Simulation summary

Crystal; Symmetry; Functional; Mean Bader charge (Ca) [e]; Mean Bader charge (Rh) [e]; Mean Bader charge (Bi) [e]
CaRhBi₂; Cmcm; r²SCAN+rVV10; 1.38; -0.82; -0.28